Simulation summary

When Rb₂CaCd₂O₄ [C2/m] is calculated with DFT-r2SCAN, the square root of the per-axis mean-square displacement (MSD) of Rb at 0 K is 0.049 Å, the square root of the per-axis mean-square displacement (MSD) of Ca at 0 K is 0.049 Å, the square root of the per-axis mean-square displacement (MSD) of Cd at 0 K is 0.040 Å and the square root of the per-axis mean-square displacement (MSD) of O at 0 K is 0.062 Å.

We ran AMSET without the carriers' screening of phonons (r²SCAN's bands fitted to HSE06's, with spin-orbit coupling) on Cu₂CdGeSe₃S [Cm] and found that its AMSET hole drift mobility at T = 600 K is 40 cm²/(V s), its AMSET power factor S²σ at optimal hole doping at 600 K is 27.3 μW/(cm K²), its AMSET thermopower at 600 K for 10¹⁹ cm⁻³ hole doping is 410 μV K⁻¹, its peak p-type ZT at 600 K with an assumed lattice thermal conductivity is 0.81, its μ_h (AMSET, 600 K, second-best axis) is 29 cm²/(V s) and its inverse hole lifetime due to polar phonons in the impurity-free crystal at 600 K is 59.5 per ps.

When tetragonal LaCuOSe (100) grown on cubic GaSb (110) is calculated with r²SCAN+rVV10 with HSE06 band edges, the valence band step from GaSb to LaCuOSe is -0.64 eV and the conduction band step from GaSb to LaCuOSe is 1.37 eV.

When CaRhAsF [P4/nmm] is calculated with DFT-r2SCAN, the calculated VBM–CBM gap is 0.00 eV.

When Ca₁₁Mn₂N₁₀ [Cm] is calculated with DFT-r2SCAN, the spin splitting between the valence band edges is 0.30 eV and the spin splitting between the conduction band edges is 0.59 eV.

We ran DFT-r2SCAN on GdCo4Sn6 [I-42m] and found that its cell volume per atom is 18.9 Å3/atom.

We ran DFT-r2SCAN on a substitutional scandium impurity at the silicon site complexed with a silicon antisite on the carbon site in 4H-silicon carbide and found that its E(+3/+1) - E_VBM is 0.51 eV, its E(+1/0) - E_VBM is 0.43 eV and its E(0/−1) - E_VBM is 1.08 eV.

When a substitutional germanium impurity at the tellurium site in Zn₅Te₄Se [P3m1] is calculated with r²SCAN+rVV10, against HSE06's band edges, the acceptor energy level E_A measured from the top of the valence band is 0.59 eV and the deepest defect energy level (above the VBM or below the CBM, whichever is closer) is 0.59 eV.

When a tin antisite on the strontium site in SrSnTeO₆ [P312] is calculated with DFT-HSE06 (remark: further charges may be stable), the E(+2/0) - E_VBM is 2.01 eV and the E_CBM - E(+2/0) is 2.58 eV.

We ran DFT-PBEsol on Si₃C [R3m] (under an applied pressure of 5 GPa) and found that its in-plane ρλ product is 11.70 10⁻¹⁶ Ω m² and its ρλ along the c-axis is 14.12 10⁻¹⁶ Ω m².

When a substitutional scandium impurity at the yttrium site in orthorhombic perovskite YGaO₃ (on 1 of 8 sublattice sites) is calculated with WC (remark: doubtful: it includes the strain energy of another functional's geometry), the ΔE_sub is 0.60 eV.

We ran r²SCAN with HSE06 band edges on a substitutional chromium impurity at the copper site in Cu₂HgGeSe₂S₂ [C2] (in the growth environment that most promotes this defect) (remark: further charges may be stable) and found that its formation energy with the Fermi level at midgap is 1.25 eV.

When BaMg₂Zn [Cmcm] is calculated with DFT-r2SCAN, the C11 is 44.1 GPa, the C12 is 24.8 GPa, the C13 is 19.1 GPa, the C22 is 34.7 GPa, the C23 is 10.2 GPa and the C33 is 56.5 GPa.

When Zn₂Sb₃As [P2₁/c] is calculated with DFT-HSE06, the calculated VBM–CBM gap is 0.58 eV.

We ran DFT-HSE06 on Cu₂MnAlO₄ [P-3m1] and found that its calculated VBM–CBM gap is 0.00 eV.

When copper germanium sulfide [Imm2] is calculated with r²SCAN+rVV10, the DOS near E_F (about ±0.4 eV) is 0.105 states/eV per atom.

We ran DFT-r2SCAN on Y₂SiO₄S [Pbcm] and found that its Y a-axis RMS displacement at 298 K is 0.069 Å, its rms displacement of Y along the b axis at 298 K is 0.065 Å, its rms thermal displacement of Y atoms parallel to c at 298 K is 0.074 Å, its Si a-axis RMS displacement at 298 K is 0.058 Å, its rms displacement of Si along the b axis at 298 K is 0.061 Å and its rms thermal displacement of Si atoms parallel to c at 298 K is 0.060 Å.

When CuUO4 [P21/c] is calculated with DFT-r2SCAN, the E(VB) − E(VB−1) in the spin channel of the valence-band maximum is 0.02 eV.

When Cd3AsI2Cl [Pm] is calculated with r²SCAN+rVV10, the electron DOS effective mass is 0.17 m₀, the N_C (300 K) is 1.8e+18 per cm³, the energy difference between the first and second conduction bands is 1.02 eV, the hole effective mass is 0.43 m₀, the m*_DOS,h is 0.94 m₀ and the VB effective density of states at room temperature is 2.3e+19 per cm³.

When K₂RuF₈ [C2/m] is calculated with DFT-HSE06, the calculated VBM–CBM gap is 3.55 eV.

When C₂₇H₂₂N₂O [P-1] is calculated with DD-r²SCANH, the calculated minimum direct energy gap is 3.615 eV.

When cadmium indium telluride [I-42m] is calculated with r²SCAN+rVV10 shifted to the HSE06 gap, the RI (long-wavelength limit) is 2.91, the ε_∞ is 8.47, the refractive index n (λ = 589 nm) is 3.39, the long-wavelength Δn is 0.021, the 589 nm birefringence is 0.076 and the E_onset (direct absorption, α = 1/μm) is 1.44 eV.

When Au₆Al [R-3] is calculated with EAM (force field) (remark: doubtful: it relaxed to a cell whose proportions differ from the given one's by over 8%), the C11 is 180.3 GPa, the C12 is 118.7 GPa, the C13 is 102.2 GPa, the C33 is 202.9 GPa and the C44 is 13.10 GPa.

When In₂Al₂P₃As [P-4m2] is calculated with DFT-PBEsol, the lowest Γ-point phonon frequency excluding acoustic modes (imaginary reported as negative) is 49.51 cm^-1.

When RbNbTe₂ [P-6m2] is calculated with DFT-HSE06, the calculated VBM–CBM gap is 0.81 eV.

We ran DFT-HSE06 on Ca₂GaSbO₆ [P2₁/c] and found that its calculated E_g (direct) is 4.39 eV, its calculated electronic band gap E_g with SOC included is 4.28 eV and its calculated smallest direct gap including spin–orbit coupling (SOC) is 4.39 eV.

We ran DFT-PBEsol on CuInGa₄S₈ [P-42m] and found that its C33 is 65.40 GPa, its C44 is 31.92 GPa, its Hill-averaged Poisson ratio is 0.262, its longitudinal wave velocity of the polycrystalline aggregate is 4.521 km s⁻¹, its transverse sound velocity v_t of the polycrystalline aggregate is 2.566 km s⁻¹ and its elastic Debye temperature θ_D is 309.0 K.

When Cs₂Li₃I₅ [C2/m] is calculated with PET-MAD-S 1.6 (machine-learned potential), the lowest Γ-point phonon frequency excluding acoustic modes (imaginary reported as negative) is 27.65 cm^-1.

When NaCaCuF₆ [P-31c] is calculated with r²SCAN shifted to the HSE06 gap, the RI (long-wavelength limit) is 1.53, the ε_∞ is 2.33, the refractive index n (λ = 589 nm) is 1.56, the long-wavelength Δn is 0.040, the 589 nm birefringence is 0.044 and the V-number is 22.

We ran DFT-r2SCAN on NbMoAs3 [Cm] and found that its average distance from Mo to its 6 nearest neighbors is 2.578 Å and its average distance from Nb to its 6 nearest neighbors is 2.615 Å.

When Ti₄TaB₆ [Cmmm] is calculated with DFT-r2SCAN, the V_zz at the Ta nucleus is 11.3 ×10²¹ V/m², the asymmetry parameter η of the Ta EFG tensor is 0.21, the absolute value of eQV_zz/h at the tantalum nucleus is 865 MHz and the highest Ta NQR frequency is 185 MHz.

We ran DFT-r2SCAN on Ca₅Ag₄ [C2/m] and found that its CIELAB lightness L* is 87, its CIE 1976 a* coordinate is -1, its b* (CIELAB color) is 4 and its chroma in the CIE L*a*b* colour space is 4.